| crystal | space group | functional | result |
|---|---|---|---|
| Rb₂PrHoO₄ (rubidium praseodymium holmium oxide) | P2/m, no. 10 | r²SCAN | cell volume (8 atoms) 144.5 Å³; volume per atom 18.06 Å³ |
| Sr2RuNbO6 | I4/m | MACE-MPA-0 (machine-learned potential) | cell volume (Z = 2) 261.4 Å³ |
| Sr₃Al₁₀Si₂ (strontium aluminum silicide) | I4/mmm, no. 139 | r²SCAN | cell volume (30 atoms) 647.1 Å³ |
| Si5C3 | Cm | Tersoff (force field) | cell volume (Z = 2) 199.2 Å³ |
| Li | Fm3̄m, no. 225 | r2SCAN+rVV10 | cell volume (4 atoms) 83.72 Å³ |
| Rb₂Na₂TiSe₄ (rubidium sodium titanium selenide) | C222, no. 21 | PET-MAD-S 1.6 (machine-learned potential) | cell volume (Z = 2) 611.0 Å³; volume per atom 33.94 Å³ |
| tetragonal TlS | I4/mcm, no. 140 | PET-OMat-S (machine-learned potential) | cell volume 443.5 Å³; number of atoms in the cell 16 |
| Cs₂MgCl₄ (cesium magnesium chloride) | I4/mmm, no. 139 | optB88-vdW | cell volume (Z = 2) 434.4 Å³ |
| TiMoSi₂ (titanium molybdenum silicide) | P6̄m2, no. 187 | PET-OMAD-S (machine-learned potential) | cell volume (4 atoms) 58.37 Å³ |
| CsIr(SO₄)₂ | C2/m, no. 12 | HSE06 | cell volume (24 atoms) 370.3 Å³ |
| SrCo2Al3 | Cmcm | r²SCAN | cell volume 419.5 Å³; number of formula units Z 4; volume per atom 17.48 Å³ |
| Cs₄Au₂AsP | Amm2, no. 38 | HSE06 | cell volume 586.5 Å³; number of formula units Z 2; volume per atom 36.66 Å³ |
| LiLaZn₄Ge₄ (lithium lanthanum zinc germanide) | P4mm, no. 99 | MACE-MPA-0 (machine-learned potential) | cell volume (10 atoms) 197.1 Å³ |
| TaGe (tantalum germanide) | P6₃/mmc, no. 194 | SCAN | cell volume (Z = 2) 85.05 Å³ |
| SbGaS₂Te | Imm2, no. 44 | PET-OMAD-S (machine-learned potential) | cell volume 589.1 Å³; number of atoms in the cell 20 |
| Bi2Sb2Se3Te3 | Pm | PBE+D3(BJ) | cell volume 299.4 Å³; number of atoms in the cell 10; volume per atom 29.94 Å³ |